r²SCAN+rVV10 gives monoclinic Tl5Nb2Cl12 [C2/m] a Tl 6s PDOS per atom integrated over occupied states of 1.9, a Tl 6s-band center vs. VBM (occupied states) of -4.23 eV, a Tl 6p PDOS per atom integrated over occupied states of 0.8, a Nb 4d PDOS per atom integrated over occupied states of 3.6, a Cl 3p PDOS per atom integrated over occupied states of 5.3 and a Cl 3p-band center vs. VBM (occupied states) of -3.56 eV.

r²SCAN+rVV10 gives monoclinic La6PtSe2S3 [C2/m] a La 5d PDOS per atom integrated over occupied states of 2.1, a La 4f PDOS per atom integrated over occupied states of 0.2, an occupied La 4f band centre relative to E_F of -2.71 eV, a Pt 5d PDOS per atom integrated over occupied states of 8.9, an occupied Pt 5d band centre relative to E_F of -3.61 eV and a Se 4p PDOS per atom integrated over occupied states of 4.4.

r2SCAN predicts that monoclinic La5Ru2 [C2/c] has a La 5d PDOS per atom integrated over occupied states of 2.2, an occupied La 5d band centre relative to E_F of -1.59 eV, a La 4f PDOS per atom integrated over occupied states of 0.2, an occupied La 4f band centre relative to E_F of -1.59 eV, a Ru 4d PDOS per atom integrated over occupied states of 7.4 and an occupied Ru 4d band centre relative to E_F of -2.06 eV.

r2SCAN predicts that tetragonal CrPd5Sb [P4/mmm] has a Sb 5p PDOS per atom integrated over occupied states of 3.2 and an occupied Sb 5p band centre relative to E_F of -4.34 eV.

r²SCAN+rVV10 predicts that triclinic C15H12Ag2N4O6S [P-1] has a N 2p PDOS per atom integrated over occupied states of 2.7, a N 2p-band center vs. VBM (occupied states) of -6.20 eV, a H 1s PDOS per atom integrated over occupied states of 0.7, a H 1s-band center vs. VBM (occupied states) of -6.25 eV, a S 3p PDOS per atom integrated over occupied states of 3.9 and a S 3p-band center vs. VBM (occupied states) of -4.21 eV.

r2SCAN gives CaNiAgGe [P4/nmm] a Ge 4p PDOS per atom integrated over occupied states of 3.5 and an occupied Ge 4p band centre relative to E_F of -3.03 eV.

r²SCAN+rVV10 predicts that triclinic C7H6Cl2O3S [P-1] has a S 3p PDOS per atom integrated over occupied states of 4.0, a S 3p-band center vs. VBM (occupied states) of -2.20 eV, a Cl 3p PDOS per atom integrated over occupied states of 5.1 and a Cl 3p-band center vs. VBM (occupied states) of -3.40 eV.

r2SCAN predicts that Rh2CuGe [P4/mmm] has a Rh 4d PDOS per atom integrated over occupied states of 8.5, an occupied Rh 4d band centre relative to E_F of -2.78 eV, a Cu 3d PDOS per atom integrated over occupied states of 9.7, an occupied Cu 3d band centre relative to E_F of -2.50 eV, a Ge 4s PDOS per atom integrated over occupied states of 1.3 and an occupied Ge 4s band centre relative to E_F of -10.01 eV.